First-principles data

## IrMgGe (space group Pnma), 193Ir Mössbauer parameters
DFT (r2SCAN) results
chemical isomer shift of Ir relative to iridium metal: -0.11 mm/s

## In2Pt (space group Fm-3m)
DFT (r2SCAN) results
K0: 108 GPa

## MnCrV (space group I4mm)
DFT (r2SCAN) results
vanadium 3d density of states at the Fermi energy per eV per vanadium atom: 0.25
chromium 3d density of states at the Fermi energy per eV per chromium atom: 0.13
manganese 3d density of states at the Fermi energy per eV per manganese atom: 0.12

## In2Li2GeSe6 (space group Cc)
r²SCAN+rVV10 results
hull distance: 5 meV/atom
cohesive energy: 3.44 eV atom⁻¹
density: 4.63 g/cm3
observed: density 4.642 g/cm³ (monoclinic, X-ray density)

## VTaO4 (space group I4_1md), start: r²SCAN
spin-polarised G₀W₀@r²SCAN (with r²SCAN+U's spin-orbit coupling added) results
splitting between majority- and minority-spin CBMs in r²SCAN-based G0W0 with spin-orbit interaction: 0.61 eV
position of the lowest empty d state relative to the CBM from r²SCAN-based G₀W₀ with spin-orbit coupling: 0.00 eV

## Ga5Ru6Cr (space group Immm)
DFT (r2SCAN) results
average Bader volume of Cr: 9.7 Å³
average Bader volume of Ru: 16.3 Å³
average Bader volume of Ga: 10.9 Å³

## Tl2TeCl6 (space group Fm-3m)
r²SCAN+rVV10 shifted to the HSE06 gap results
optical absorption edge at 10 μm⁻¹ (direct transitions only): 3.47 eV
direct absorption coefficient at 589 nm: 0.00 per μm
theoretical maximum power conversion efficiency of a 0.5 μm thick solar cell from direct absorption: 1.8 %

## TaLi3S4 (space group P-43m)
hybrid DFT (HSE06) results
theoretical E_gap: 4.17 eV

## Ca2BaF7 (space group C2/m)
DFT (r2SCAN) results
conduction-band density-of-states effective mass: 15 m0
effective density of states for electrons at room temperature: 1.4e+21 cm⁻³
valence-band hole effective mass: 3.7 m0
mdh*: 4.3 m0
effective density of states in the valence band at room temperature: 2.2e+20 cm⁻³
spacing between the uppermost valence band and the next one of like spin: 0.05 eV

## MoY2O6 (space group I-42m)
DFT (r2SCAN) results
net magnetic moment μ: 0.00 μB/atom

## MgHgSeTe (space group Cm)
hybrid DFT (HSE06) results
theoretical E_gap: 0.62 eV

## MoThB4 (space group Cmmm)
DFT (r2SCAN) results
Curie-Weiss temperature θCW: 88 K